Calculated properties

Ti4Y3CaO12 (P1)
functional: r2SCAN+U
hole mass (along c): 4.4 m_e
hole mass (at 13° from [1−10]): 7.9 m_e
hole mass (at 16° from [110]): 11 m_e

antifluorite Na2O (111) on top of rhombohedral Al4C3 (0001)
functional: r2SCAN+rVV10
work of separation: 0.543 J/m²
shortest distance across: 1.89 Å
interface dipole: -2.68 eV

amorphous HfSiO4, Nb on Si's site, mean over sites
functional: DFT-r2SCAN
remark: the same calculation in HSE06 failed its lab check; a learned potential made the glass
transition level above valence band (+1/0): 3.15 eV
transition level above valence band (0/-1): 3.86 eV

C9H20Br5N (I-4)
functional: r2SCAN+rVV10
electron effective mass: 0.96 m_e

CoCr2V3 (P4/mmm)
functional: r2SCAN + spin-orbit coupling
orbital moments (spins along c, Co): 0.031 μB
orbital moments (spins along a, Cr): -0.007 μB
orbital moments (spins along a, Co): 0.028 μB

NbTiSc2N4 (P2/m)
functional: DFT-r2SCAN
elastic constant (C44): 191 GPa
elastic constant (C55): 190 GPa
elastic constant (C66): 178 GPa
elastic constant (C15): -28.7 GPa
elastic constant (C25): 29.1 GPa
elastic constant (C35): 0.4 GPa

TiTaMnNi (F-43m), -1% biaxial strain in the (001) plane
functional: DFT-r2SCAN
lowest optical phonon at the zone centre (negative if imaginary): 172.8 cm⁻¹

Ti5Pd (Cmmm)
functional: EAM (force field)
lowest optical phonon at the zone centre (negative if imaginary): 22.84 cm⁻¹

ZnBeMgSe3 (P3m1)
functional: MACE-MPA-0 (machine-learned potential)
lowest optical phonon at the zone centre (negative if imaginary): 47.47 cm⁻¹

Ta2La3N5Se2 (I4/mmm)
functional: HSE06 + spin-orbit coupling
undoped Seebeck coefficient with scattering by density of states (600 K): -518 μV/K
undoped Seebeck coefficient with scattering by density of states (900 K): -395 μV/K

LiCaGdSe3 (C2/m)
functional: DFT-r2SCAN
energy above hull: 49 meV/atom
cohesive energy: 4.55 eV/atom
density: 4.98 g/cm³

RuNb4 (C2/m)
functional: DFT-r2SCAN
colour CIELAB (L*): 84
colour CIELAB (a*): 0.00
colour CIELAB (b*): 5
colour CIELAB (C*): 5